formula & functional & energy of the lowest non-altermagnetic order relative to the lowest altermagnetic order [meV per magnetic atom] \\
\hline
γ-O$_{5}$Ti$_{3}$ & r2SCAN+U & -18.7 \\